Computed values

La3Zn2Ga (P4/mmm) by r2SCAN+D3(BJ)-ATM → unit cell volume (6 atoms) 157.2 Å³
ordered Zr0.75Ti0.25Ga0.25Al0.75 (Pm) by DFT-PBE → volume of the unit cell (8 atoms) 147.7 Å³
PbSiP2 (R3m) by r2SCAN+rVV10 → unit cell volume (hexagonal axes) 313.2 Å³, number of formula units Z 3
As2Te2S (R-3m) by r2SCAN+rVV10 → cell volume (hexagonal axes) 384.4 Å³, number of atoms in the cell 15, volume per atom 25.63 Å³
KYS2 (R-3m) by DFT-PBEsol → conventional cell volume (hexagonal axes) 300.7 Å³, number of atoms in the cell 12, volume per atom 25.06 Å³
Ba4CaSi2Sb (I4/mcm) by DFT-r2SCAN → cell volume (32 atoms) 1195 Å³, volume per atom 37.33 Å³
baddeleyite-type TiO2 by SevenNet-0 (machine-learned potential) → unit cell volume (Z = 4) 119.1 Å³, volume per atom 9.923 Å³
CsEuAsTe3 (P21/c) by r2SCAN+rVV10 → cell volume V (Z = 4) 892.1 Å³
In3GaAsSb3 (R3m) by DFT-r2SCAN → volume of the unit cell (hexagonal axes) 766.5 Å³, number of atoms in the cell 24
spinel CdCr2Se4 (Fd-3m) by PBE+D3 (remark: D3 may have made this false) → volume of the conventional unit cell 1225 Å³, number of atoms in the cell 56, volume per atom 21.87 Å³
TiNbGe4 (F222) by r2SCAN+rVV10 → unit-cell volume 380.9 Å³, number of atoms in the cell 24, volume per atom 15.87 Å³
In2SSe2 (Immm) by DFT-PBEsol → unit cell volume 245.2 Å³, number of formula units Z 2, volume per atom 24.52 Å³
ordered Ba0.5Ca0.5F2 (Cmc21) by DFT-PBEsol → unit cell volume 416.9 Å³, number of atoms in the cell 24, volume per atom 17.37 Å³
Zr2Ag2Ga3Sn (Fmmm) by HISS → cell volume 587.1 Å³, number of atoms in the cell 32
KGdO2 (R-3m) by DFT-r2SCAN → unit-cell volume (hexagonal axes) 199.6 Å³, number of atoms in the cell 12
NdNi6Ge4 (P-6m2) by DFT-r2SCAN → cell volume 151.2 Å³, number of atoms in the cell 11
C8H12S4 (P-1) by r2SCAN+D3(BJ) → volume of the conventional unit cell 263.7 Å³, number of atoms in the cell 24
Cs3KH4 (Cmmm) by OFR2 → unit cell volume 456.8 Å³, number of atoms in the cell 16, volume per atom 28.55 Å³
Ba2SrPt9 (R-3m) by DFT-r2SCAN → unit cell volume (hexagonal axes, Z = 3) 720.7 Å³, volume per atom 20.02 Å³
Ti2MnTl (P4/mmm) by BEEF-vdW → unit-cell volume 67.69 Å³, number of formula units Z 1
Ga3Te2Se (C2/m) by PBE+D3(BJ) → volume of the unit cell (Z = 4) 675.4 Å³
Ti2WC3 (C2/m) by DFT-r2SCAN → unit-cell volume 243.4 Å³, number of formula units Z 4
EuHfS3 (Pnma) by DFT-r2SCAN → conventional cell volume 451.6 Å³, number of atoms in the cell 20
AgGaSeTe (R3m) by PBE+D3(BJ) → unit-cell volume (hexagonal axes, 12 atoms) 297.2 Å³